DFT results

Sr2Pd4AgGe3 [P-4m2] by r²SCAN => unscreened plasma energy of the conduction electrons 4.71 eV, minimum unscreened ħω_p over polarizations 3.57 eV, energy of the lowest plasmon mode 12.50 eV, plasmonic figure of merit −ε′/ε″ at 633 nm 0.82, absorptance averaged over the solar spectrum in the opaque limit 36 %, daylight transmission at 10 nm thickness 45 %
YGaAl [C2/m] by r²SCAN => unscreened plasma energy of the conduction electrons 3.83 eV, minimum unscreened ħω_p over polarizations 3.45 eV, energy of the lowest plasmon mode 14.23 eV, absorptance averaged over the solar spectrum in the opaque limit 44 %, daylight transmission at 10 nm thickness 20 %, hyperbolic bandwidth 0.00 eV
Ni$_{2}$GeP [Pbcm] by r²SCAN => unscreened plasma energy of the conduction electrons 5.48 eV, minimum unscreened ħω_p over polarizations 5.09 eV, plasmonic figure of merit −ε′/ε″ at 633 nm 0.43, absorptance averaged over the solar spectrum in the opaque limit 36 %, daylight transmission at 10 nm thickness 30 %, mean imaginary part of the interband dielectric function from 800 to 2500 nm 29
cubic Laves phase Rh$_{2}$Ho by r²SCAN => unscreened plasma energy of the conduction electrons 3.74 eV, energy of the lowest plasmon mode 10.14 eV, plasmonic figure of merit −ε′/ε″ at 633 nm 0.52, absorptance averaged over the solar spectrum in the opaque limit 33 %, daylight transmission at 10 nm thickness 19 %, mean imaginary part of the interband dielectric function from 800 to 2500 nm 61